When Hf_Ta in Li7TaO6 (lithium tantalum oxide) (R3) is calculated with the study of a defect in DD-RSH-CAM (with r2SCAN's lattice and size correction), the depth of the defect donor level below the conduction band edge (DD-RSH-CAM functional) is 5.73 eV, the defect acceptor level above the VBM (DD-RSH-CAM) is 2.64 eV and the depth of the deepest CTL from the closest band edge (DD-RSH-CAM functional) is 2.64 eV.
We ran the study of a defect in DD-RSH-CAM (with r2SCAN's lattice and size correction) on Ni_Al in ScAl3N4 (scandium aluminum nitride) (Cm) and found that its depth of the defect donor level below the conduction band edge (DD-RSH-CAM functional) is 4.81 eV, its defect acceptor level above the VBM (DD-RSH-CAM) is 1.90 eV and its depth of the deepest CTL from the closest band edge (DD-RSH-CAM functional) is 1.90 eV.